1. ZrS3 (space group P21/m), sheet, 2 layers: CHGNet 0.3.0+D3(BJ) (machine-learned potential) cleaving energy 0.4 J m⁻²
2. MnGeS4 (space group C2/m), sheet, 1 layer: r2SCAN+rVV10 cleaving energy 0.3 J m⁻²
3. monoclinic Al2 Se5 (space group C2/m), 2D form, 2-layer: HSE06+D3 cleaving energy 0.2 J m⁻²
4. rhombohedral Ga2 I6 Sn1 (space group R3), 2D form, 2-layer: rVV10 cleaving energy 0.3 J m⁻²